First-principles data

Compound	Space group	Functional	Result	lab value
Ni2MnAl	P4/mmm, no. 123	r²SCAN	energy above hull 24 meV/atom; cohesive energy 4.51 eV/atom; states at Fermi level 0.33 per eV per atom; unenhanced Sommerfeld coefficient 3.12 mJ/(mol K²); density 6.89 g/cm³	-
RbKZn2BiAs	P3m1, no. 156	r2SCAN+rVV10	energy above hull 58 meV/atom; cohesive energy 2.21 eV/atom; states at Fermi level 0.05 per eV per atom; unenhanced Sommerfeld coefficient 0.66 mJ/(mol K²); density 4.91 g/cm³; formation energy with spin-orbit coupling -0.411 eV/atom	-
ZrCu	Cm, no. 8	r²SCAN	energy above hull 21 meV/atom; cohesive energy 4.93 eV/atom; states at Fermi level 0.88 per eV per atom; unenhanced Sommerfeld coefficient 4.14 mJ/(mol K²); density 7.40 g/cm³	ZrCu (amorphous, metallic glass): density = 7.33 g/cm³
Ba4Ca3	I4/mmm, no. 139	r²SCAN	energy above hull 14 meV/atom; cohesive energy 2.04 eV/atom; states at Fermi level 0.74 per eV per atom; unenhanced Sommerfeld coefficient 12.25 mJ/(mol K²); density 2.80 g/cm³	-
Ag5Al4	P-1	r²SCAN	energy above hull 21 meV/atom; cohesive energy 3.22 eV/atom; states at Fermi level 0.19 per eV per atom; unenhanced Sommerfeld coefficient 4.05 mJ/(mol K²); density 7.28 g/cm³	-
YMoSi	Pnma, no. 62	r²SCAN	energy above hull 45 meV/atom; cohesive energy 5.36 eV/atom; states at Fermi level 0.52 per eV per atom; unenhanced Sommerfeld coefficient 3.72 mJ/(mol K²); density 6.15 g/cm³	-
Ti3Ag2	I4/mmm, no. 139	r²SCAN	energy above hull 46 meV/atom; cohesive energy 3.96 eV/atom; states at Fermi level 0.72 per eV per atom; unenhanced Sommerfeld coefficient 8.50 mJ/(mol K²); density 6.96 g/cm³	-
Sr2NiSi	Amm2, no. 38	r²SCAN	energy above hull 99 meV/atom; cohesive energy 3.56 eV/atom; states at Fermi level 0.43 per eV per atom; unenhanced Sommerfeld coefficient 4.00 mJ/(mol K²); density 4.00 g/cm³	-